Simulation summary

Ba3Nb2O8 in No. 12 was studied in r²SCAN, where its cell volume (52 atoms) equals 904.3 Å³ and its volume per atom equals 17.39 Å³.